Calculated properties

Ce2NiZrO6 [Fm-3m, No. 225] by GGA-PBE → cell volume V 513.9 Å³, number of formula units Z 4